Computed values

formula & space group & case & theory & remark & result \\
\hline
ZrTi$_{2}$S$_{3}$Se$_{3}$ & P3m1 & - & r²SCAN+D3(BJ) & - & lowest zone-center optical phonon frequency (negative if imaginary) 25.19 cm^-1 \\
YRu2GaC & Cmcm & - & PET-OMat-S (machine-learned potential) & - & lowest zone-center optical phonon frequency (negative if imaginary) 92.52 cm^-1 \\
InAl$_{3}$Ga$_{2}$N$_{6}$ & Cm & +3% biaxial strain in the (001) plane & r2SCAN meta-GGA & - & lowest zone-center optical phonon frequency (negative if imaginary) 145.2 cm^-1; relative permittivity ε$_{r}$ (electronic contribution, averaged over directions) 5.171; zero-frequency electronic refractive index (directional average) 2.274 \\
Cd$_{4}$BeS$_{5}$ & I$\bar{4}$m2 & - & SevenNet-l3i5 (machine-learned potential) & - & lowest zone-center optical phonon frequency (negative if imaginary) 37.17 cm^-1 \\
MnZrO$_{3}$ & R$\bar{3}$ & - & DFT (PBEsol) & - & lowest zone-center optical phonon frequency (negative if imaginary) 138.3 cm^-1 \\
P$_{2}$Se & P2$_{1}$/m & - & rev-vdW-DF2 & - & lowest zone-center optical phonon frequency (negative if imaginary) 72.14 cm^-1 \\
TlIn$_{3}$H$_{4}$O$_{4}$ & P1 & - & r²SCAN+D3(BJ) & - & lowest zone-center optical phonon frequency (negative if imaginary) 38.39 cm^-1 \\
Sn$_{2}$Se & P6$_{3}$/mmc & - & HSE06 hybrid DFT & - & lowest zone-center optical phonon frequency (negative if imaginary) -58.43 cm^-1 \\
Sr$_{2}$ScNbO$_{6}$ & Fm$\bar{3}$m & on the lattice of Ba2ScNbO6 & DFT (PBEsol) & - & lowest zone-center optical phonon frequency (negative if imaginary) -139.1 cm^-1 \\
SnSeTe & P6$_{3}$mc & on the lattice of TiSeTe & r²SCAN+rVV10 & - & lowest zone-center optical phonon frequency (negative if imaginary) 19.12 cm^-1 \\
Y$_{2}$SiSe & R$\bar{3}$m & - & HSE06 hybrid DFT & - & lowest zone-center optical phonon frequency (negative if imaginary) 130.5 cm^-1 \\
RbTaF$_{6}$ & Fm$\bar{3}$m & - & r2SCAN meta-GGA & - & lowest zone-center optical phonon frequency (negative if imaginary) 16.62 cm^-1; relative permittivity ε$_{r}$ (electronic contribution, averaged over directions) 1.656; zero-frequency electronic refractive index (directional average) 1.287; optical anisotropy Δn (n$_{e}$ − n$_{o}$) 0.000 \\
Lu2Ni2Al & Immm & - & SevenNet-l3i5 (machine-learned potential) & - & lowest zone-center optical phonon frequency (negative if imaginary) 86.90 cm^-1 \\
Hf2PS2 & R-3m & - & r²SCAN+D3(BJ) & - & lowest zone-center optical phonon frequency (negative if imaginary) 77.63 cm^-1 \\
Cr5Al2CN2 & R-3m & - & MACE-MPA-0 (machine-learned potential) & not the ground state & lowest zone-center optical phonon frequency (negative if imaginary) 71.51 cm^-1 \\
Al$_{4}$NAs$_{2}$Sb & I$\bar{4}$ & - & PET-MAD-S 1.6 (machine-learned potential) & - & lowest zone-center optical phonon frequency (negative if imaginary) 103.6 cm^-1 \\